First-principles data

We ran DFT-PBEsol on MnFeCo3Ni3 (P4mm) and found that its unit cell volume (Z = 1) is 84.14 Å³.
We ran r2SCAN+rVV10 on MgPTe3 (R-3) and found that its cell volume V (hexagonal axes) is 899.1 Å³ and its number of atoms in the cell is 30.
We ran r2SCAN+U on CsTl2Cu2F7 (I4/mmm) and found that its volume of the unit cell (24 atoms) is 387.8 Å³.
When VWNiPt3 (Pmm2) is calculated with DFT (r2SCAN), the unit cell volume is 85.02 Å³, the number of atoms in the cell is 6 and the volume per atom is 14.17 Å³.
When IrInS (Pmn21) is calculated with PET-OMat-S (machine-learned potential), the unit cell volume (6 atoms) is 114.2 Å³.
When LaPdAuAg (R3m) is calculated with DFT (r2SCAN), the unit cell volume (hexagonal axes) is 267.6 Å³, the number of formula units Z is 3 and the volume per atom is 22.30 Å³.
We ran DFT (r2SCAN) on Ra2FeGeO6 (P21) and found that its cell volume V (Z = 2) is 360.0 Å³.
We ran DFT (r2SCAN) on LaEu2NbO6 (P21/c) and found that its volume of the unit cell is 295.6 Å³ and its number of atoms in the cell is 20.
We ran WC on K2BaPtO4 (I-4m2) and found that its cell volume V (16 atoms) is 273.9 Å³.
When MgHgSi2As3P (P1) is calculated with HISS, the cell volume V is 180.8 Å³ and the number of formula units Z is 1.
When InGa4AlN6 (P3m1) is calculated with DFT-PBEsol, the unit cell volume is 142.4 Å³, the number of formula units Z is 1 and the volume per atom is 11.86 Å³.
We ran DFT (r2SCAN) on Si5P4 (I-4) and found that its conventional cell volume (18 atoms) is 355.3 Å³.
When AgCu9 (C2/m) is calculated with DFT (r2SCAN), the unit-cell volume (20 atoms) is 240.9 Å³ and the volume per atom is 12.04 Å³.
We ran PET-OMat-S+D3(BJ) (machine-learned potential) on CsRbMgSe2 (P-4m2) and found that its cell volume V (Z = 1) is 173.1 Å³.
When Ca8N (Fm-3m) is calculated with DFT (r2SCAN), the unit cell volume is 1285 Å³ and the number of formula units Z is 4.
When Y2ScMg2Ga (P4/mmm) is calculated with DFT-PBEsol, the volume of the conventional unit cell (Z = 1) is 141.7 Å³.